| Crystal | Symmetry | System | Theory | Remark | Result |
|---|---|---|---|---|---|
| B5N4Sb | I-4 | - | DFT-r2SCAN | - | lowest zone-centre optic mode frequency (negative when imaginary) 300.5 cm⁻¹; orientation-averaged linear thermal expansion coefficient α_L(300 K) 7.815 ppm/K; linear thermal expansivity normal to the c-axis at 300 K 10.59 ppm/K; CTE ∥ c at 300 K 2.257 ppm/K; Grüneisen coefficient at a temperature of 300 K 1.947; heat capacity C_p at 300 K 130.4 J/(mol K) |
| Ga2Co2Se5 | P-3m1, No. 164 | 4.5 GPa | PBEsol+DMFT | - | Sommerfeld coefficient γ 42.273 mJ/(mol K²) |
| Sn6AuNi | R-3, No. 148 | - | DFT-r2SCAN | - | E above hull 119 meV per atom; cohesive energy of the solid 3.43 eV per atom; total density of states (TDOS) at E_F 0.43 per eV per atom; Sommerfeld constant without mass enhancement 8.08 mJ/(mol K²); ρ_calc 8.37 g cm⁻³; ΔE_f with SOC 0.021 eV per atom |
| Sr2Mg16In | R3m | - | DFT-r2SCAN | - | E above hull 12 meV per atom; cohesive energy of the solid 1.84 eV per atom; total density of states (TDOS) at E_F 0.42 per eV per atom; Sommerfeld constant without mass enhancement 19.0 mJ/(mol K²); ρ_calc 2.32 g cm⁻³ |
| Sr3SeTe2 | P-3m1, No. 164 | - | PET-OMAD-S (machine-learned potential) | - | lowest zone-centre optic mode frequency (negative when imaginary) 66.12 cm⁻¹; orientation-averaged linear thermal expansion coefficient α_L(300 K) 14.34 ppm/K; linear thermal expansivity normal to the c-axis at 300 K 15.15 ppm/K; CTE ∥ c at 300 K 12.72 ppm/K; Grüneisen coefficient at a temperature of 300 K 1.323; heat capacity C_p at 300 K 148.98 J/(mol K) |
| PtPdFe4B4 | P4/m, No. 83 | - | PBEsol+DMFT | - | Sommerfeld coefficient γ 123.1 mJ/(mol K²) |
| TaCu3Te3Se | R3m, No. 160 | - | r2SCAN+rVV10 | - | constant-volume heat capacity at 50 K 76.8 J/(mol K); constant-volume heat capacity at 100 K 143.2 J/(mol K); constant-volume heat capacity at 200 K 181.6 J/(mol K); constant-volume heat capacity at 298 K 191.2 J/(mol K); constant-volume heat capacity at 600 K 197.6 J/(mol K); constant-volume heat capacity at 1000 K 198.4 J/(mol K) |
| Zr6Ni2N | C2/m | - | DFT-r2SCAN | - | E above hull 11 meV per atom; cohesive energy of the solid 6.03 eV per atom; total density of states (TDOS) at E_F 0.72 per eV per atom; Sommerfeld constant without mass enhancement 15.39 mJ/(mol K²); ρ_calc 6.96 g cm⁻³ |
| HgZnO2 | Pna21 | - | DFT-r2SCAN | - | constant-volume heat capacity at 50 K 30.4 J/(mol K); constant-volume heat capacity at 100 K 50.8 J/(mol K); constant-volume heat capacity at 200 K 71.6 J/(mol K); constant-volume heat capacity at 298 K 82.8 J/(mol K); constant-volume heat capacity at 600 K 94.4 J/(mol K); constant-volume heat capacity at 1000 K 97.6 J/(mol K) |
| TaW3 | Fm-3m | - | DFT-r2SCAN | - | E above hull 6 meV per atom; cohesive energy of the solid 8.06 eV per atom; total density of states (TDOS) at E_F 0.40 per eV per atom; Sommerfeld constant without mass enhancement 3.76 mJ/(mol K²); ρ_calc 18.65 g cm⁻³; ΔE_f with SOC -0.090 eV per atom |
| amorphous aluminum calcium oxide (Al0.51Ca0.49O1.255) | - | - | r2SCAN+rVV10 | a learned potential made the glass | S_vib at T = 300 K 2.12 k_B per atom; zero-point energy (ZPE) 76.0 meV per atom |
| Al2GaAg | P4/mmm, No. 123 | - | DFT-r2SCAN | - | E above hull 77 meV per atom; cohesive energy of the solid 3.17 eV per atom; total density of states (TDOS) at E_F 0.30 per eV per atom; Sommerfeld constant without mass enhancement 2.84 mJ/(mol K²); ρ_calc 5.79 g cm⁻³ |